## MgSeTe (Te fraction 0.3125)–CdS heterointerface on a (001) InP substrate
HSE06 + spin-orbit coupling results
electron barrier from the first layer into the second: -1.29 eV
hole barrier from the first layer into the second: 0.705 eV
calculated first layer's gap: 2.68 eV
calculated second layer's gap: 2.09 eV